According to r²SCAN, an electron trapped by its own lattice distortion in rock salt OSr in Fm3̄m (remark: no self-trapped carrier was found) has a trapping energy of 0.00 eV. At the r2SCAN+U level, Fr₂LiMnO₄ in Cmc2₁ shows a mean spins with what they induce (Mn) of 2 μB. According to N12, Al₂GaLuO₆ in R3m has a mean electron effective mass of 0.41 electron masses. According to r²SCAN, Na2LiAgSe2 in Ibam has a volume of 20.9 Å³ per atom. According to r²SCAN, Al₄Ca₂Ge₂Pt in I4/mmm has a plasma frequency of 1.54 eV, a rms Fermi velocity of 2.99 ×10⁵ m/s, a resistivity times mean free path of 81.1 ×10⁻¹⁶ Ω m², a lowest plasma frequency of 1.02 eV, a highest plasma frequency of 1.75 eV and a resistivity times mean free path along best axis of 67.2 ×10⁻¹⁶ Ω m². At the r²SCAN level, Pt₉ScTa₂ in P4/mmm shows a resistivity times mean free path along worst axis of 51.2 ×10⁻¹⁶ Ω m². At the HSE level, the FeRhTi₄(110) surface in P4/mmm (4.2 Å slab) shows a work function of 4.06 eV. According to GGA-PBEsol, CrHf₂N₄Ti in Pmm2 (biaxial ε_∥ = -0.8%, (100) plane) (remark: doubtful: the k-mesh, or the interpolation on it, may be too coarse) has a net magnetic moment of 0.24 μB per atom.